## Au2CuPbSe4 (I-42m)
DFT-PBEsol results
lowest optical phonon frequency at Γ (imaginary shown as negative): 31.92 cm^-1

## ErMoO4F (P21/c)
DFT-r2SCAN results
phonon cut-off frequency ν_max: 998 cm^-1
highest longitudinal-optic mode frequency at the Brillouin zone centre: 998 cm^-1
average phonon frequency: 362 cm^-1
Debye temperature from the mean lattice vibrational frequency: 694 K
largest phonon DOS gap: 233 cm^-1
zero-point vibrational energy: 67.3 meV atom⁻¹

## Sc4Bi3Te (201) (Cmmm)
DFT-PBEsol results
E_vac − E_F: 3.9 eV

## TiV2CN2 (P3m1), in the unit cell of TiW2CN2
DFT-r2SCAN results
degree of spin polarisation around E_F: -60.99 %
largest local spin magnetic moment μ_spin: 0.689 μ_B

## In3GaF6 (Fm-3m)
DFT-r2SCAN results
ρ: 4.98 g/cm³

## YScN2 (R-3m)
HSE06 + SOC results
intrinsic σ/τ at 600 K: 0.00079 ×10¹⁸ per Ω m s
intrinsic σ/τ at 900 K: 0.033 ×10¹⁸ per Ω m s

## Pb3ZnSTe3 (010) (Amm2), 11.8-Å-thick slab
HSEsol results
remark: doubtful: it includes the strain energy of another functional's geometry
specific surface energy: 0.3 J m⁻²

## CaPd2Sn (P4/mmm)
DFT-PBEsol results
ΔE_f: -0.7 eV atom⁻¹

## ZnAuF6 (P21/c)
DFT-r2SCAN results
mean Zn on-site force constant: 177 N/m
mean Au on-site force constant: 641 N/m
mean F on-site force constant: 123 N/m

## WMoRuRh (Pmmm)
DFT-r2SCAN results
W-site V_zz: 2.44 ×10²¹ V/m²
quadrupole asymmetry parameter for tungsten: 0.85
Mo-site V_zz: 2.26 ×10²¹ V/m²
quadrupole asymmetry parameter for molybdenum: 0.27
magnitude of e²qQ/h at the Mo site: 1.20 MHz
highest pure quadrupole resonance frequency of molybdenum: 0.355 MHz

## TiTa2C3 (103) (Immm)
DFT-r2SCAN results
E_vac − E_F: 3.5 eV

## Ag5Si2Te7 (C2)
r2SCAN+rVV10 results
Si-site V_zz: 1.93 ×10²¹ V/m²
quadrupole asymmetry parameter for silicon: 0.09

## CsIF (I4/mmm)
SG4 results
lowest optical phonon frequency at Γ (imaginary shown as negative): 33.22 cm^-1

## Ba2Zn7Sn (P-4m2)
DFT-r2SCAN results
density of states N(E) averaged over approximately E_F ± 0.2 eV: 0.586 states/eV per atom

## Na3TiV3O8 (C2/m)
r2SCAN+U results
energy above the hull (EAH): 6 meV atom⁻¹
ρ: 3.94 g/cm³

## Ni2PdZn3 (P4/mmm)
DFT-r2SCAN results
unscreened Drude plasma frequency ħω_p: 6.39 eV
smallest principal Drude plasma energy ħω_p: 5.76 eV
ħω of the lowest plasmon: 12.41 eV
−ε_1/ε_2 at 633 nm: 0.52
solar absorptance at zero transmittance: 36 %
luminous transmittance of a 10 nm thick film: 34 %

## Zr5Ti7O24 (Pc)
DFT-r2SCAN results
V/N: 11 Å^3/atom

## Hf2S (P-3m1), W_{Hf}, 1 in every 18 substituted
DFT-r2SCAN results
unit-cell edge length a: 3.422 Å
length of lattice vector c: 5.641 Å
mean dopant-site bond length (CN = 3): 2.618 Å
relative variation of the volume per atom: -1.268 %

## Hf2O (Pnnm), N_{O}, 1 in every 8 substituted
DFT-HSE06 results
energy of substitution: 1.4 eV

## Ti2Fe3Ir (P63/mmc)
DFT-r2SCAN results
real permittivity ε′ at 633 nm: -3.3
imaginary relative permittivity (2nk) at 633 nm: 28

## Cd2GeSiBi4 (I-4)
DFT-PBEsol results
remark: without LO-TO splitting
maximum zone-center phonon frequency (no LO-TO splitting): 285 cm^-1

## TlMg5Cd2InSe8 (P2/m)
DFT-r2SCAN results
ΔE_f: -1.1 eV atom⁻¹

## Ba3Pt2Sb4 (C2/m)
r2SCAN+rVV10 results
ΔE_f: -1.0 eV atom⁻¹

## Ca3Si2As4 (C2/c)
DFT-r2SCAN results
11 component of the elastic stiffness tensor in Voigt notation: 99.7 GPa
12 component of the elastic stiffness tensor in Voigt notation: 38.2 GPa
13 component of the elastic stiffness tensor in Voigt notation: 20.5 GPa
22 component of the elastic stiffness tensor in Voigt notation: 102 GPa
23 component of the elastic stiffness tensor in Voigt notation: 18.9 GPa
33 component of the elastic stiffness tensor in Voigt notation: 109 GPa

## VFe3 (Pm-3m), +0.5% uniaxial strain along [111]
CHGNet 0.3.0 (machine-learned potential) results
energy difference ΔE with respect to the unstrained lattice: 0.214 meV atom⁻¹
σ (uniaxial, tension positive): 1.155 GPa

## Ca2PtSb2 (C2/m)
r2SCAN+rVV10 results
⟨V_Bader⟩(Ca): 14.6 Å^3
⟨V_Bader⟩(Pt): 28.8 Å^3
⟨V_Bader⟩(Sb): 34.1 Å^3

## K2ReO4 (C2/m)
DFT-HSE06 results
size of the largest magnetic moment inside any rhenium atomic sphere: 0.30 μ_B

## orthorhombic Na2PtO2 (010) on top of trigonal ZrS2 (0001)
r2SCAN+rVV10 results
W_sep: 0.701 J m⁻²
shortest distance across the interface: 2.84 Å
interfacial dipole energy: -1.83 eV

## Ta3SiC (Cmcm)
DFT-r2SCAN results
square root of the per-axis mean-square displacement (MSD) of Ta at 0 K: 0.027 Å
square root of the per-axis mean-square displacement (MSD) of Si at 0 K: 0.042 Å
square root of the per-axis mean-square displacement (MSD) of C at 0 K: 0.050 Å

## Cd2Zn2TeS3 (C2)
AMSET without the carriers' screening of phonons (r2SCAN's bands fitted to HSE06's, with spin-orbit coupling) results
AMSET hole drift mobility at T = 600 K: 10 cm² V⁻¹ s⁻¹
p-type PF_max (AMSET, 600 K): 7.9 μW/(cm K²)
AMSET-predicted Seebeck coefficient α at n_h = 10¹⁹ cm⁻³ and T = 600 K: 407 μV/K
maximum p-type thermoelectric figure of merit at 600 K (assumed κ_L): 0.35
hole mobility μ_h at 600 K along the second-highest-mobility axis (AMSET): 10 cm² V⁻¹ s⁻¹
hole POP scattering rate at 600 K (undoped crystal): 177.7 per ps

## Y2Se3 (C2/m)
r2SCAN+rVV10 results
electron DOS effective mass: 0.66 m_e
effective conduction band density of states (300 K): 1.4e+19 per cm³
ΔE to next CB: 0.66 eV
effective mass (holes): 0.73 m_e
m_h* (DOS): 0.86 m_e
N_V (300 K): 2e+19 per cm³

## CsGdPo2 (R-3m)
r2SCAN+rVV10 results
magnitude of e²qQ/h at the Gd site: 18.3 MHz
highest pure quadrupole resonance frequency of gadolinium: 9.19 MHz
Po-site V_zz: -0.79 ×10²¹ V/m²
quadrupole asymmetry parameter for polonium: 0.11